PET-MAD-S 1.6 (machine-learned potential) gives Cd<sub>4</sub>MgS<sub>4</sub>Te [I-4m2, tetragonal] a conventional cell volume of 530.3 Å³ and a number of formula units Z of 2.
r2SCAN meta-GGA predicts that Sc<sub>15</sub>C<sub>19</sub> [P4/mnc, tetragonal] has a conventional cell volume (Z = 2) of 829.6 Å³.
PET-OMAD-S+D3(BJ) (machine-learned potential) predicts that gamma-InSe has a conventional cell volume (hexagonal axes) of 327.6 Å³ and a number of atoms in the cell of 12.
r2SCAN meta-GGA gives PdCu<sub>4</sub>Bi [F-43m, cubic] a conventional cell volume (24 atoms) of 346.8 Å³.
r2SCAN meta-GGA gives MoAu<sub>4</sub> [I4/m, tetragonal] a conventional cell volume (Z = 2) of 170.6 Å³.
r²SCAN+D3(BJ) gives chlorothiazide (C<sub>7</sub>H<sub>6</sub>ClN<sub>3</sub>O<sub>4</sub>S<sub>2</sub>) [P1, triclinic] (remark: doubtful: the cell isn't fully relaxed) a conventional cell volume (23 atoms) of 257.0 Å³ and a volume per atom of 11.17 Å³.
GGA-PBE gives MgB<sub>2</sub>TiO<sub>6</sub> [R-3, rhombohedral] a conventional cell volume (hexagonal axes) of 281.4 Å³, a number of formula units Z of 3 and a volume per atom of 9.381 Å³.
GGA-PBEsol gives MgCdHg<sub>3</sub>S<sub>5</sub> [Imm2, orthorhombic] a conventional cell volume of 492.3 Å³, a number of formula units Z of 2 and a volume per atom of 24.62 Å³.